Calculations on ZrNbMn4 (P-3m1, #164) with HISS (remark: doubtful: the cells may be in different spin or electronic states, so their differences needn't come from the stated change) yield a volume of the unit cell (12 atoms) of 219.8 Å³.
Calculations on InNb2F11 (Ibam) with r²SCAN yield a volume of the unit cell (Z = 4) of 1014 Å³ and a volume per atom of 18.10 Å³.
With r2SCAN+rVV10, we obtain for NaLaCdTe3 (Cmcm, #63) a volume of the unit cell of 806.4 Å³ and a number of formula units Z of 4.
With GGA-PBE, we obtain for NaLiNi6Ge4 (Immm, #71) a volume of the unit cell of 344.2 Å³ and a number of formula units Z of 2.
With r²SCAN, we obtain for Ba2PdAu3In4 (P-4m2, #115) a volume of the unit cell (Z = 1) of 259.8 Å³.
With r2SCAN+rVV10, we obtain for AgSc2O2(PO4) (P2/m, #10) a volume of the unit cell (80 atoms) of 996.8 Å³.
With r2SCAN+U, we obtain for LaMnHfO5 (Pna21, #33) a volume of the unit cell (64 atoms) of 844.8 Å³ and a volume per atom of 13.20 Å³.
With r²SCAN, we obtain for MgAg2Cu (Fm-3m) a volume of the unit cell of 254.3 Å³ and a number of atoms in the cell of 16.
Calculations on C18H10Cl2O2S2 (P-1, #2) with rVV10 yield a volume of the unit cell (34 atoms) of 372.2 Å³.
With PET-MAD-S 1.6 (machine-learned potential), we obtain for CsPbSnF5 (Fmmm) a volume of the unit cell (64 atoms) of 1324 Å³.
Calculations on Cr3CoO6 (Pc, #7) with PBE+U yield a volume of the unit cell (20 atoms) of 197.4 Å³.
With GGA-PBEsol, we obtain for LaRhSi (P213) a volume of the unit cell of 254.2 Å³ and a number of atoms in the cell of 12.